{"formula": "Sr2NiIr3Si4", "sg": "P-4m2", "xc": "r2SCAN", "net moment per formula unit [μB]": 0.39}
{"formula": "Fe2Mo3O12", "sg": "R32", "xc": "r2SCAN+U", "net moment per formula unit [μB]": 0.00}
{"formula": "IrWO5", "sg": "Pnna", "xc": "r2SCAN+rVV10", "remark": "the magnetic order is undecided", "net moment per formula unit [μB]": 0.99}
{"formula": "tetragonal BaLaCoRuO₆", "sg": "I-4", "xc": "HSE06", "remark": "another spin order may be lower", "net moment per formula unit [μB]": 6.0}
{"formula": "chalcopyrite-type CuPN₂", "xc": "rev-vdW-DF2", "net moment per formula unit [μB]": 0.00}
{"formula": "hexagonal LiBaSb", "sg": "P-6m2", "xc": "r2SCAN+rVV10", "net moment per formula unit [μB]": 0.00}
{"formula": "tetragonal Zr₂Rh₂GeTe", "sg": "P-4m2", "xc": "PBEsol", "net moment per formula unit [μB]": 0.00}
{"formula": "trigonal EuLaZn₃In", "sg": "P3m1", "xc": "HSE03", "remark": "another spin order may be lower", "net moment per formula unit [μB]": 7.36}
{"formula": "orthorhombic GdNi", "sg": "Cmcm", "xc": "r2SCAN+rVV10", "net moment per formula unit [μB]": 7.4}
{"formula": "tetragonal LaCuSiS₄", "sg": "I-4", "xc": "r2SCAN", "net moment per formula unit [μB]": 0.00}
{"formula": "hexagonal Sc₈Te", "sg": "P-62m", "xc": "r2SCAN+rVV10", "net moment per formula unit [μB]": 0.00}
{"formula": "SrGa₁₂O₁₉ magnetoplumbite", "xc": "r2SCAN", "net moment per formula unit [μB]": 0.00}
{"formula": "In4AsP3", "sg": "P63mc", "xc": "r2SCAN+rVV10", "net moment per formula unit [μB]": 0.00}
{"formula": "tetragonal Fe₅Co₄Ni", "sg": "P4/mmm", "xc": "LDA", "remark": "another spin order may be lower", "net moment per formula unit [μB]": 20.76}
{"formula": "orthorhombic WCrPt₂", "sg": "Cmmm", "xc": "rSCAN", "remark": "not the ground state", "net moment per formula unit [μB]": 2.68}
{"formula": "orthorhombic Re₃Mn₃In₂C₂", "sg": "Pmmm", "xc": "PBEsol", "remark": "not the ground state", "net moment per formula unit [μB]": 6.83}
{"formula": "orthorhombic Sc₅Sb₄Te", "sg": "Immm", "xc": "r2SCAN+rVV10", "net moment per formula unit [μB]": 0.00}
{"formula": "orthorhombic Tm₂Te₅", "sg": "Cmcm", "xc": "r2SCAN+rVV10", "remark": "4f moments left out", "net moment per formula unit [μB]": 0.00}
{"formula": "ZrGa2", "sg": "Cmmm", "xc": "r2SCAN+rVV10", "net moment per formula unit [μB]": 0.00}
{"formula": "triclinic SrMg₈Cd₃S₁₂", "sg": "P1", "xc": "r2SCANh", "net moment per formula unit [μB]": 0.00}
{"formula": "hexagonal RbNa₂Sc₂InO₆", "sg": "P6₃/mmc", "xc": "HSE06", "net moment per formula unit [μB]": 0.00}
{"formula": "rhombohedral Zn₄Mn₃Ti₃O₁₆", "sg": "R32", "xc": "HSE06", "net moment per formula unit [μB]": 0.00}
{"formula": "orthorhombic MgCoNi", "sg": "Imma", "xc": "r2SCAN", "net moment per formula unit [μB]": 2.08}
{"formula": "ScCoAlB6", "sg": "Pmma", "xc": "r2SCAN", "net moment per formula unit [μB]": 0.00}